DFT results

r²SCAN+SOC run on C₁₀H₉NO₆ (space group P1̄, No. 2) finished: valence spin splitting = 0.00 meV, valence spin splitting coefficient α = 0.00 eV Å, conduction spin splitting = 0.00 meV, conduction spin splitting coefficient α = 0.00 eV Å
r²SCAN run on BeFeB (space group Pnma, No. 62) finished: volume = 7.5 Å³/atom
r²SCAN run on Co₁₂Ge₄C (space group P4/mmm, No. 123) finished: magnetisation = 0.88 T, spin polarisation at Fermi level = -41 %
r²SCAN run on V5MoGe2 (space group P-4m2) finished: resistivity times mean free path along worst axis = 16.1 ×10⁻¹⁶ Ω m²
r²SCAN+rVV10 run on Pd₂BaGeSe₄ (space group I4̄2m, No. 121) finished: volume = 24.2 Å³/atom
r²SCAN+rVV10 run on CdKOF (space group P6₃mc, No. 186) finished: shear modulus = 13 GPa, Young's modulus = 35 GPa
r²SCAN+rVV10 with HSE06 band edges run on Al₃DyCl₁₂ (space group P3₁12, No. 151), Clᵢ, defect formation energy minimized over growth conditions finished: formation energy with Fermi level in mid gap = 0.41 eV
r²SCAN run on Zn₂Au₂Mg₂Sr (space group R3̄m, No. 166) finished: colour CIELAB (L*) = 85, colour CIELAB (a*) = 5, colour CIELAB (b*) = 13, colour CIELAB (C*) = 14
LDA run on Cu₂La₂O₅ (space group Pbam, No. 55), -2.4% equibiaxial strain in (001) finished: density of states within about 0.4 eV of the Fermi level = 0.239 states/eV per atom
PET-OMat-S (machine-learned potential) run on Au₄Ca₃SrP₄ (space group C2/m, No. 12) finished: formation energy = -0.90 eV/atom
r²SCAN run on Al₆Ni₆Ti (space group Immm, No. 71) finished: log moment slope with log volume = 2.47, hydrostatic bulk modulus = 161 GPa
r²SCAN run on Ga₂ZnIrBa (space group P4/mmm, No. 123), (101) surface plane, outermost layer BaIrGa, subsurface ZnGa finished: work function = 3.05 eV
r²SCAN+rVV10 run on HgCd3Se4 (space group P-43m) finished: electron effective mass = 0.07 m_e
r²SCAN run on Ni₂GeSi (space group Pmn2₁, No. 31) finished: mean interband ε2 from 800 to 2500 nm = 17
r²SCAN+SOC run on Ta₂C (space group P3̄1m, No. 162) finished: formation energy = -0.68 eV/atom [measured: Ta2C (P-3m1): formation enthalpy = -208.4 kJ/mol, or -0.71985 eV/atom (298.15 K)]
r²SCAN run on Cu6MnTaSe8 (space group F-43m) finished: electron effective mass = 1.80 m_e
HSE06 run on V₂Zn₃O₈ (space group R3̄m, No. 166) finished: magnetic moment = 0.00 μB/atom
r²SCAN+SOC run on RbGe₂Cl₅ (space group Cmcm, No. 63) finished: r2SCAN gap with the coupling = 2.34 eV
r²SCAN run on BiPd₂Y (space group Pmmn, No. 59) finished: plasma frequency = 2.23 eV, rms Fermi velocity = 4.78 ×10⁵ m/s, resistivity times mean free path = 51.7 ×10⁻¹⁶ Ω m², lowest plasma frequency = 1.97 eV, highest plasma frequency = 2.52 eV, resistivity times mean free path along best axis = 44.4 ×10⁻¹⁶ Ω m²
r²SCAN+SOC run on GaSr₂GeN (space group P2₁/m, No. 11) (remark: The undoped crystal's own electrons and holes change the coefficient by 10 μV/K or more up to 10¹⁸ per cm³ at 300 K, up to 10¹⁹ at 600 K and up to 10²⁰ at 900 K, and the second set's often at heavier doping and lower temperature too. Those values hang on the gap, and on giving electrons and holes the same relaxation time. r2SCAN usually makes a gap too narrow. HSE06 gives these bands a gap of 0.50 eV) finished: undoped conductivity over relaxation time (best conducting, 300 K) = 0.14 ×10¹⁸ per Ω m s, undoped conductivity over relaxation time (best conducting, 600 K) = 2.9 ×10¹⁸ per Ω m s, undoped conductivity over relaxation time (best conducting, 900 K) = 10 ×10¹⁸ per Ω m s, undoped conductivity over relaxation time (second, 300 K) = 0.028 ×10¹⁸ per Ω m s, undoped conductivity over relaxation time (second, 600 K) = 0.55 ×10¹⁸ per Ω m s, undoped conductivity over relaxation time (second, 900 K) = 1.7 ×10¹⁸ per Ω m s
r²SCAN+rVV10 run on TaRbFr₂Po₄ (space group I4̄2m, No. 121) finished: field gradient Vzz (Fr) = -21.4 ×10²¹ V/m², field gradient's asymmetry (Fr) = 0.37, field gradient Vzz (Rb) = -5.20 ×10²¹ V/m², field gradient's asymmetry (Rb) = 0.00, quadrupole coupling size (Rb) = 16.8 MHz, highest NQR line (Rb) = 8.40 MHz
r²SCAN with HSE06 band edges run on Fe/H-terminated diamond(001) (remark: this method failed its lab check) finished: electron barrier = 4.94 eV, hole barrier = 0.36 eV
PET-OMat-S (machine-learned potential) run on InTa₃ (space group P4/mmm, No. 123) finished: bulk modulus = 150 GPa
r²SCAN+rVV10 run on RbEuSb (space group P4/nmm) finished: mean Bader charge (Rb) = 0.73 e, mean Bader charge (Eu) = 1.20 e, mean Bader charge (Sb) = -1.93 e